When LaHTeSe (space group Pm) is calculated with r2SCAN, the volume of the unit cell (Z = 2) is 221.3 Å³ and the volume per atom is 27.66 Å³.
We ran MS1 on RuRh2Al3 (space group P4/mmm) and found that its volume of the unit cell is 79.20 Å³ and its number of formula units Z is 1.
When strontium copper oxide (SrCu2O2) (space group I41/amd) is calculated with MACE-MPA-0+D3(BJ) (machine-learned potential), the volume of the unit cell is 288.8 Å³, the number of formula units Z is 4 and the volume per atom is 14.44 Å³.
When hafnium tungsten nitride (HfWN2) (space group P3m1) is calculated with SevenNet-0 (machine-learned potential), the volume of the unit cell (Z = 4) is 172.3 Å³ and the volume per atom is 10.77 Å³.